DFT-PBEsol gives PbTe$_{2}$Zn (R-3m, No. 166) a cell volume (hexagonal axes) of 331.5 Å³ and a number of formula units Z of 3.
r²SCAN+rVV10 predicts that CdO$_{8}$PuTe$_{2}$ (C2/m, No. 12) has a cell volume V of 367.0 Å³, a number of formula units Z of 2 and a volume per atom of 15.29 Å³.
PET-MAD-S 1.6+D3(BJ) (machine-learned potential) gives GeN$_{4}$Si$_{2}$ (P2$_{1}$/m, No. 11) a unit cell volume of 152.8 Å³ and a number of atoms in the cell of 14.
DFT-PBEsol gives BeHg$_{2}$Se$_{5}$Zn$_{2}$ (I-4m2, No. 119) a unit-cell volume of 471.9 Å³ and a number of atoms in the cell of 20.
AM05 predicts that CuGa$_{3}$K$_{2}$Se$_{6}$ (C2/c, No. 15) has a conventional cell volume of 2536 Å³ and a number of formula units Z of 8.
DFT-PBEsol gives CsRb2ScF6 (Fm-3m) a conventional cell volume (Z = 4) of 855.3 Å³ and a volume per atom of 21.38 Å³.
DFT-PBEsol gives Ca$_{2}$Ir$_{3}$La$_{2}$RuSn$_{4}$ (Fmm2, No. 42) a volume of the conventional unit cell (48 atoms) of 1127 Å³.
SevenNet-l3i5 (machine-learned potential) predicts that AlGa$_{3}$InIrNd (Fmmm, No. 69) (remark: not the ground state) has a unit cell volume (Z = 8) of 1122 Å³.
DFT-PBEsol predicts that Al$_{6}$Ba$_{2}$InMg (C222, No. 21) has a cell volume V of 485.1 Å³ and a number of atoms in the cell of 20.
r²SCAN+U predicts that Cu$_{2}$O$_{3}$V (P-62c, No. 190) has a unit cell volume of 537.6 Å³, a number of formula units Z of 8 and a volume per atom of 11.20 Å³.
r²SCAN+D3(BJ)-ATM gives AuGaSTe (I2$_{1}$2$_{1}$2$_{1}$, No. 24) a unit cell volume (Z = 4) of 401.4 Å³.
DFT (r2SCAN) predicts that BeF$_{30}$Mg$_{4}$Si$_{5}$ (P-1, No. 2) has a conventional cell volume (40 atoms) of 428.8 Å³ and a volume per atom of 10.72 Å³.
MACE-MPA-0 (machine-learned potential) predicts that Cd$_{2}$SeTe (P-6m2, No. 187) has a conventional cell volume of 105.7 Å³, a number of formula units Z of 1 and a volume per atom of 26.42 Å³.
hybrid DFT (HSE06) predicts that BCuS$_{2}$ (P2$_{1}$, No. 4) has a conventional cell volume of 129.8 Å³, a number of formula units Z of 2 and a volume per atom of 16.23 Å³.
PET-MAD-S 1.6 (machine-learned potential) gives Al$_{2}$NP (Cm, No. 8) a cell volume of 352.7 Å³ and a number of formula units Z of 6.
r²SCAN+rVV10 gives HfMgRb$_{2}$S$_{4}$ (I-42m, No. 121) a unit-cell volume (16 atoms) of 425.6 Å³ and a volume per atom of 26.60 Å³.